Simulation summary

## Pb6SnS7 (space group Immm, No. 71), neutral Cu at an interstitial site (Cu_i), supercell size: 28 atoms, reference: pure elements
DFT-r2SCAN results
remark: doubtful
defect formation energy: 1.27 eV

## NaAs4O6At (space group P6/mmm, No. 191)
r2SCAN+rVV10 results
volume: 18.0 A^3/atom

## Al2IBr (space group C2/m, No. 12), in the unit cell of Ga2IBr
rVV10 results
average distance from each atom to its closest neighbor: 2.602 Å
mean distance between the Al site and its first-shell neighbors: 2.543 Å

## pyrite-type FeSe2
DFT-r2SCAN results
electron Fröhlich parameter α_e: 0.117
polaronic binding energy of a conduction electron: 4.7 meV
polaron effective mass m*_p (electron): 0.33 m_0
average LO phonon energy: 40 meV

## B1 AgCl
HSE06+D3 results
formation energy per atom: -0.60 eV/atom
experiment: formation enthalpy = -127.1 kJ/mol (298 K)

## La3Al2CrO9 (space group P-3m1, No. 164)
r2SCAN+SOC results
orbital moment per Cr atom (M ∥ a): -0.022 μB

## InP3O9 (space group Cc, No. 9)
DFT-HSE06 results
theoretical electronic band gap: 6.64 eV
experiment: InP3O9 (phase not stated): band gap = 5.6 eV

## a-Zn20Sn20O60 (at.%), Ti-for-Sn substitution (Ti_Sn)
DFT-HSE06 results
remark: this method missed its lab check; a learned potential made the glass; only 2 of 6 sites gave a value
SD of vertical charge transition level from E_VBM across defect sites (q: -1 → 0): 0.13 eV